r2SCAN meta-GGA predicts that chromium diarsenide (Pnnm, #58) has a G-modulus of 68.4 GPa, a modulus of elasticity of 166 GPa, a Poisson ratio of 0.21, a D_calc of 6.30 g/cm³, a bulk modulus B of 93.5 GPa and a Ranganathan–Ostoja-Starzewski anisotropy index of 0.52.
r2SCAN meta-GGA gives ScV6Ge6 (P6/mmm, #191) a G-modulus of 108 GPa, a modulus of elasticity of 262 GPa, a Poisson ratio of 0.22, a D_calc of 6.70 g/cm³, a bulk modulus B of 154 GPa and a Ranganathan–Ostoja-Starzewski anisotropy index of 0.00.
r2SCAN meta-GGA predicts that Mg2Pd3Sn (Cmmm, #65) has a G-modulus of 36.8 GPa, a modulus of elasticity of 99.7 GPa, a Poisson ratio of 0.36, a D_calc of 8.17 g/cm³, a bulk modulus B of 115 GPa and a Ranganathan–Ostoja-Starzewski anisotropy index of 2.6.
r2SCAN meta-GGA predicts that Ba3Si2B6O16 (P-1, #2) has a G-modulus of 51 GPa and a modulus of elasticity of 127 GPa.
r²SCAN+rVV10 gives C6H10Ag2I2N2S2 (P-1) a G-modulus of 6.6 GPa, a modulus of elasticity of 17.3 GPa, a Poisson ratio of 0.31, a D_calc of 3.36 g/cm³, a bulk modulus B of 14.4 GPa and a Ranganathan–Ostoja-Starzewski anisotropy index of 1.2.
r²SCAN+U predicts that Sr2CoHfO6 (P4/mmm, #123) has a G-modulus of 99.3 GPa, a modulus of elasticity of 248 GPa, a Poisson ratio of 0.25, a D_calc of 6.64 g/cm³, a bulk modulus B of 165 GPa and a Ranganathan–Ostoja-Starzewski anisotropy index of 0.14.
r2SCAN meta-GGA predicts that Zr2AuAl2 (C2/m) has a G-modulus of 62.6 GPa, a modulus of elasticity of 161 GPa, a Poisson ratio of 0.29, a D_calc of 7.51 g/cm³, a bulk modulus B of 126 GPa and a Ranganathan–Ostoja-Starzewski anisotropy index of 0.39.
r2SCAN meta-GGA predicts that Pd4AgAu3 (P2/m, #10) has a G-modulus of 43.4 GPa, a modulus of elasticity of 119 GPa, a Poisson ratio of 0.38, a D_calc of 14.5 g/cm³, a bulk modulus B of 161 GPa and a Ranganathan–Ostoja-Starzewski anisotropy index of 1.1.
DFT-LDA predicts that bismuth selenide (R-3m, #166) has a G-modulus of 26 GPa and a modulus of elasticity of 65 GPa. As measured, Bi2Se3 (R-3m) has a Young's modulus of 70 GPa (360 nm film on c-plane sapphire, nanoindentation).
r²SCAN+U gives Co3O2F4 (P21/c) a G-modulus of 53 GPa and a modulus of elasticity of 142 GPa.
r2SCAN meta-GGA predicts that Y4Ru3Pd (P4/mmm, #123) has a G-modulus of 46.9 GPa, a modulus of elasticity of 124 GPa, a Poisson ratio of 0.32, a D_calc of 7.96 g/cm³, a bulk modulus B of 113 GPa and a Ranganathan–Ostoja-Starzewski anisotropy index of 0.35.
r²SCAN+rVV10 gives Sr6HfO8 (Fm-3m, #225) a G-modulus of 61 GPa and a modulus of elasticity of 150 GPa.
r2SCAN meta-GGA predicts that La2PtAl6 (P-3m1, #164) has a G-modulus of 31.4 GPa, a modulus of elasticity of 83.0 GPa, a Poisson ratio of 0.32, a D_calc of 5.68 g/cm³, a bulk modulus B of 76.3 GPa and a Ranganathan–Ostoja-Starzewski anisotropy index of 0.64.
r²SCAN+rVV10 gives Zn3BeSe4 (P-43m, #215) a G-modulus of 35 GPa and a modulus of elasticity of 89 GPa.
r2SCAN meta-GGA gives Sc6PtAs2Se3 (C2/m, #12) a G-modulus of 47.7 GPa, a modulus of elasticity of 121 GPa, a Poisson ratio of 0.27, a D_calc of 5.73 g/cm³, a bulk modulus B of 86.9 GPa and a Ranganathan–Ostoja-Starzewski anisotropy index of 0.64.
r2SCAN meta-GGA gives Y6C2OS3 (C2/m, #12) a G-modulus of 78.1 GPa, a modulus of elasticity of 191 GPa, a Poisson ratio of 0.22, a D_calc of 5.04 g/cm³, a bulk modulus B of 114 GPa and a Ranganathan–Ostoja-Starzewski anisotropy index of 0.21.
r2SCAN meta-GGA gives HfNi12Ga3 (P4/mmm, #123) a G-modulus of 94 GPa and a modulus of elasticity of 244 GPa.
r²SCAN+rVV10 gives BaMn2Te5 (P4/nmm) a G-modulus of 11 GPa and a modulus of elasticity of 29 GPa.
r²SCAN+rVV10 gives RaHfSe3 (C2/m, #12) a G-modulus of 12 GPa and a modulus of elasticity of 33 GPa.
r²SCAN+D4 predicts that ordered GaGe0.75Si0.25Se (R-3m, #166) has a G-modulus of 23 GPa and a modulus of elasticity of 58 GPa.
r2SCAN meta-GGA predicts that La13Gd3O24 (C2, #5) has a G-modulus of 44.7 GPa, a modulus of elasticity of 119 GPa, a Poisson ratio of 0.34, a D_calc of 6.18 g/cm³, a bulk modulus B of 122 GPa and a Ranganathan–Ostoja-Starzewski anisotropy index of 0.17.
r²SCAN+rVV10 predicts that SiB2O5 (R32) has a G-modulus of 18 GPa and a modulus of elasticity of 43 GPa.
r2SCAN meta-GGA gives LaNiRhSnAs (P4/nmm, #129) a G-modulus of 40.0 GPa, a modulus of elasticity of 107 GPa, a Poisson ratio of 0.34, a D_calc of 8.43 g/cm³, a bulk modulus B of 115 GPa and a Ranganathan–Ostoja-Starzewski anisotropy index of 1.3.
r2SCAN meta-GGA predicts that La2Y3Mg (P-1, #2) has a G-modulus of 16.0 GPa, a modulus of elasticity of 41.4 GPa, a Poisson ratio of 0.29, a D_calc of 4.77 g/cm³, a bulk modulus B of 32.6 GPa and a Ranganathan–Ostoja-Starzewski anisotropy index of 1.8.